PET-OMat-S (machine-learned potential) run on Cu2Fe2Co2SnGe3 (Pmm2) finished: unit-cell volume = 137.0 Å³, number of atoms in the cell = 10
r2SCAN run on Au6Cu7 (R-3m) finished: unit cell volume (hexagonal axes) = 558.3 Å³, number of formula units Z = 3
r²SCAN+rVV10 run on monoclinic N3SO2F (Cc) finished: unit cell volume = 380.8 Å³, number of formula units Z = 4
HSE06 run on Zr2Nb (I4/mmm) finished: unit cell volume = 127.7 Å³, number of formula units Z = 2, volume per atom = 21.28 Å³
r2SCAN run on rhombohedral In4Al3As2Sb5 (R3m) finished: volume of the conventional unit cell (hexagonal axes) = 1291 Å³, number of atoms in the cell = 42, volume per atom = 30.74 Å³
PET-MAD-S 1.6 (machine-learned potential) run on Na4MoN2O2 (P-1) finished: cell volume V = 267.9 Å³, number of atoms in the cell = 18
PBE run on CuAu-I ordered InGaAs2 finished: cell volume V = 106.5 Å³, number of formula units Z = 1, volume per atom = 26.62 Å³
LDA run on orthorhombic SrMg2AuAg (Fmm2) finished: unit cell volume (Z = 4) = 454.9 Å³, volume per atom = 22.74 Å³
PET-OMat-S+D3(BJ) (machine-learned potential) run on monoclinic In2Al2BAs4P (Cm) finished: cell volume = 440.3 Å³, number of formula units Z = 2
PBEsol run on K2NaLiSe2 (P-4m2) finished: conventional cell volume (6 atoms) = 157.6 Å³
r2SCAN run on hexagonal PtMo2N3 (P-6m2) finished: unit cell volume (6 atoms) = 65.46 Å³
PET-MAD-S 1.6 (machine-learned potential) run on rhombohedral Pd2Zn3 (R-3m) finished: unit-cell volume (hexagonal axes) = 211.1 Å³, number of formula units Z = 3, volume per atom = 14.08 Å³
r2SCAN run on monoclinic MgNiSi2O6 (C2/c) finished: unit cell volume = 399.2 Å³, number of formula units Z = 4
r²SCAN+U run on tetragonal Li2ZnSiO4 (I-42m) finished: cell volume = 160.0 Å³, number of atoms in the cell = 16, volume per atom = 10.00 Å³
r2SCAN run on orthorhombic CaYPtZn (Amm2) finished: cell volume V = 186.7 Å³, number of formula units Z = 2, volume per atom = 23.34 Å³
vdW-DF3-opt2 run on Sm4GaSbS9 (Aea2) finished: cell volume V = 2696 Å³, number of formula units Z = 8